Compound, Space group, System, Functional, Result
tetragonal Ti2AuZn, No. 139, -, HSE06, E_f -0.25 eV/atom
RbCu2MnCl8, P-1, -, r2SCAN+U+rVV10, electron effective mass me* at 16° to [1−10] 2.1 m0; electron effective mass me* at 13° to [11−1] 5.7 m0; electron effective mass me* at 13° to [111] 26 m0
Ca4Bi2O, I4/mmm, -, LAK, me* 0.22 m0
orthorhombic Ta4CoNi, No. 67, superlattice with 1/1 periodicity, r2SCAN, reflectivity R(λ = 589 nm) 57.95 %; RI at 193 nm 1.730